DFT results

With r²SCAN+D3(BJ)-ATM, we obtain for Al3TiRh4 (space group P4/mmm) a unit-cell volume of 108.2 Å³ and a number of atoms in the cell of 8.

Calculations on Hg₂AsBr (space group P3m1, #156) with PBEsol yield a cell volume (Z = 1) of 109.1 Å³.

With optPBE-vdW, we obtain for Hf₅C (space group R-3m, #166) a unit cell volume (hexagonal axes, Z = 3) of 353.7 Å³.

Calculations on hexagonal La(OH)₃ (space group P6₃/m, #176) with r2SCAN yield a conventional cell volume of 142.8 Å³ and a number of atoms in the cell of 14.

With MACE-MPA-0 (machine-learned potential), we obtain for La₂Cu₂S₅ (space group P4₂/m, #84) a unit cell volume of 400.9 Å³ and a number of formula units Z of 2.

With r2SCAN, we obtain for Mn₄FeGe (space group Cmmm, #65) a unit-cell volume of 160.1 Å³ and a number of atoms in the cell of 12.

Calculations on MnRhNiSn (space group F-43m, #216) with PBEsol yield a cell volume of 227.5 Å³ and a number of formula units Z of 4.

With r2SCAN, we obtain for YFeO₃ (space group R3c, #161) a unit cell volume (hexagonal axes, Z = 6) of 348.6 Å³.

Calculations on InSn₂Sb (space group Pmmn, #59) with r²SCAN+rVV10 yield a cell volume (8 atoms) of 279.7 Å³ and a volume per atom of 34.96 Å³.

With MACE-MPA-0 (machine-learned potential), we obtain for ZnPb₃ (space group Pm-3m, #221) a volume of the conventional unit cell (Z = 1) of 113.9 Å³.

Calculations on Ba₂Sn₃O₈ (space group C2/m, #12) with HSE06 yield a cell volume of 419.2 Å³ and a number of atoms in the cell of 26.

With PBEsol, we obtain for CoIn₈ (space group P-62m, #189) a unit-cell volume (9 atoms) of 205.0 Å³.

Calculations on Na4Au2PBi (space group Amm2) with PBEsol yield a unit cell volume of 382.3 Å³ and a number of atoms in the cell of 16.

Calculations on TiMoRu₃Co₃ (space group P4mm, #99) with vdW-DF2 yield a unit cell volume of 111.3 Å³ and a number of formula units Z of 1.

Calculations on SiC (space group Pmm2, #25) with GFN1-xTB (tight binding) yield a cell volume (8 atoms) of 93.01 Å³.

With revPBE, we obtain for orthorhombic Cr₇C₃ a volume of the unit cell of 380.0 Å³, a number of formula units Z of 4 and a volume per atom of 9.500 Å³.

Calculations on AuAgTl₆ (space group R-3m, #166) with PBE yield a unit cell volume (hexagonal axes, Z = 3) of 675.0 Å³ and a volume per atom of 28.12 Å³.

With HSE06, we obtain for SnGeSe₄ (space group P-42c, #112) a conventional cell volume of 358.2 Å³, a number of formula units Z of 2 and a volume per atom of 29.85 Å³.

Calculations on AuI₂Br (space group P-1, #2) with r²SCAN+D4 yield a unit cell volume (8 atoms) of 285.1 Å³.

Calculations on K3H2F (space group P-3m1) with LDA yield a volume of the conventional unit cell of 115.3 Å³ and a number of formula units Z of 1.

With PBE, we obtain for Fe3C2 (space group I4/mmm) a unit-cell volume (Z = 2) of 91.67 Å³.

Calculations on ScMnNi₄ (space group F-43m, #216) with r2SCAN yield a volume of the conventional unit cell of 305.4 Å³ and a number of atoms in the cell of 24.

With r²SCAN+D3(BJ)-ATM, we obtain for La₂RhPdB₂N₂ (space group C2, #5) a volume of the conventional unit cell of 678.4 Å³ and a number of atoms in the cell of 48.

With r²SCAN+rVV10, we obtain for C₁₆H₁₁F₃O (space group P-1, #2) a cell volume V of 595.8 Å³ and a number of formula units Z of 2.